formula & space group & theory & plasma energy ħω_p [eV] & rms band velocity at the Fermi level [×10⁵ m/s] & λ × ρ$_0$ [×10⁻¹⁶ Ω m²] & minimum plasma frequency [eV] & plasma frequency along the direction where it is highest [eV] & ρ$_{0λ}$ along the best axis [×10⁻¹⁶ Ω m²] \\
\hline
Sc6ZnBi2 & P-62m & r²SCAN & 1.55 & 2.16 & 47.3 & 1.31 & 1.95 & 29.3 \\